Calculated properties

r²SCAN+rVV10 gives Cd4HgTe5 (I-4) a total spin moment of 0.00 μB per formula unit.
N12 predicts that BiCrO3 (Pm-3m) has a total spin moment of 0.00 μB per formula unit.
r²SCAN predicts that PbSmCs (P4/nmm) (remark: 4f moments left out) has a total spin moment of 0.00 μB per formula unit.
r²SCAN gives IrY2NaO6 (P2_1/c) a total spin moment of 0.00 μB per formula unit.
r²SCAN+U predicts that CuNi2F6 (P42/mnm) has a total spin moment of 0.00 μB per formula unit.
PBE+U gives Fe2La2SrO7 (I4mm) a total spin moment of 0.00 μB per formula unit.
r²SCAN predicts that TiFe2SrO6 (P4/mmm) (remark: another spin order may be lower) has a total spin moment of 8.81 μB per formula unit.
HSE gives CoBiO2S (Pmm2) a total spin moment of 0.00 μB per formula unit.
r²SCAN gives TcOsB2 (P-6m2) a total spin moment of 0.00 μB per formula unit.
r²SCAN+U gives FeLuSr3O6 (R-3c) a total spin moment of 0.00 μB per formula unit.
r²SCAN predicts that Mn3Te (P-1) (remark: the magnetic order is undecided) has a total spin moment of 0.00 μB per formula unit.
r²SCAN+rVV10 predicts that Pd2Lu7Te2 (Imm2) has a total spin moment of 0.00 μB per formula unit.